DFT results

HSE06 run on NbFe4Al3 (space group P4/mmm) finished: calculated energy band gap = 0.00 eV
r²SCAN+U run on orthorhombic Mg2MnO3 (space group Immm, #71) finished: calculated energy band gap = 2.98 eV